Calculated properties

r²SCAN+rVV10 predicts that Ba2NpS6Sr (P2_1/c) has an absolute value of the spin moment μ_S at the Np site (SOC included) of 1.42 μ_B. r2SCAN meta-GGA predicts that HfTiZr (P-6m2) has an absolute value of the spin moment μ_S at the Ti site (SOC included) of 0.34 μ_B and a net μ_spin (SOC) of 0.16 μB per formula unit. r²SCAN+U predicts that Na2NiNpO6 (I4/mmm) has an absolute value of the spin moment μ_S at the Ni site (SOC included) of 1.05 μ_B. r²SCAN+U predicts that alpha-BiFeO3 has an absolute value of the spin moment μ_S at the Fe site (SOC included) of 3.89 μ_B. r2SCAN meta-GGA predicts that CrO6PbPu (P-31c) has an absolute value of the spin moment μ_S at the Cr site (SOC included) of 2.16 μ_B, an absolute value of the spin moment μ_S at the Pu site (SOC included) of 1.49 μ_B and a net μ_spin (SOC) of 3.91 μB per formula unit. r²SCAN+U gives CrMoO6Ta (C2/c) an absolute value of the spin moment μ_S at the Cr site (SOC included) of 2.43 μ_B, an absolute value of the spin moment μ_S at the Mo site (SOC included) of 1.20 μ_B and a net μ_spin (SOC) of 5.00 μB per formula unit. r2SCAN meta-GGA predicts that IrO8P2Tl (C2/m) has an absolute value of the spin moment μ_S at the Ir site (SOC included) of 0.60 μ_B. r²SCAN+rVV10 predicts that Ba8PtGa2 (C2/m) has an absolute value of the spin moment μ_S at the Ga site (SOC included) of 0.18 μ_B and a net μ_spin (SOC) of 0.55 μB per formula unit.